Simulation summary

intermetallic Li₉Al₄Sn₅(0001) surface (P3̄m1), terminated by half a plane of Li, with Sn beneath by r2SCAN -> work function 3.5 eV